Simulation summary

Within r²SCAN, Au2SnCuIn2 (P-4m2) is found to have a unit-cell volume (Z = 1) of 132.3 Å³.

tetragonal RuPdAl2 (P4/mmm) was studied in PET-OMAD-S (machine-learned potential), where its unit cell volume equals 53.67 Å³ and its number of formula units Z equals 1.

Within r²SCAN+SOC, SrYSi (I4/mmm) is found to have a unit-cell volume of 361.4 Å³ and a number of formula units Z of 4.

Within LDA, orthorhombic Ti3MoIr2 (Cmmm) is found to have a volume of the unit cell of 172.5 Å³ and a number of atoms in the cell of 12.

Bi2Al2Cr2O9 (P2) was studied in r²SCAN, where its conventional cell volume (30 atoms) equals 367.2 Å³ and its volume per atom equals 12.24 Å³.

Within MACE-MPA-0 (machine-learned potential), In5P4Sb (I-4) is found to have a unit cell volume of 563.3 Å³ and a number of formula units Z of 2.

Within GGA-PBEsol, AlB2N2P (Cm) is found to have a cell volume V (Z = 2) of 144.3 Å³.

Within r²SCAN, triclinic Co2Ni5RuGe2Si6 (P1) is found to have a volume of the conventional unit cell (Z = 1) of 184.8 Å³ and a volume per atom of 11.55 Å³.

α-silver metavanadate (C2/c) was studied in r²SCAN+rVV10, where its unit cell volume equals 587.6 Å³ and its number of atoms in the cell equals 40.

tetragonal TiRh2Pd (P4/mmm) was studied in r²SCAN-L, where its unit cell volume (Z = 1) equals 57.78 Å³.

Within LDA, monoclinic HfZrTi2Ni4Ge4 (Pm) is found to have a unit cell volume of 181.5 Å³, a number of formula units Z of 1 and a volume per atom of 15.13 Å³.

Within PBE+U, rhombohedral Sr3MnVO6 (R-3c) is found to have a unit cell volume (hexagonal axes) of 923.3 Å³ and a number of formula units Z of 6.

YAu8Al2 (C2/m) was studied in PET-OMAD-S (machine-learned potential), where its cell volume (Z = 2) equals 387.5 Å³ and its volume per atom equals 17.62 Å³.

AgAuSe (Cmme) was studied in r²SCAN+D4, where its unit cell volume equals 268.7 Å³ and its number of formula units Z equals 4.

trigonal In2Al2PSb3 (P3m1) was studied in r²SCANh, where its unit cell volume (8 atoms) equals 236.5 Å³.

hexagonal tungsten carbide was studied in r²SCAN+rVV10, where its unit cell volume equals 20.72 Å³ and its number of formula units Z equals 1.